DFT results

a photodiode's simulation (drift-diffusion, with HSE06's gap and AMSET on r²SCAN's bands) gives InSiSe3 (P-31m) (wavelength: 470, thickness: 400, diameter: 20, bias: 0.8, gap: HSE06, bands: semilocal) a photodiode cut-off frequency of 28.34 GHz, a quantum efficiency at a wavelength of 470 nm of 100 %, a bandwidth-efficiency product of 28.33 GHz and a saturation current density J_sat of 5983.6 A/cm².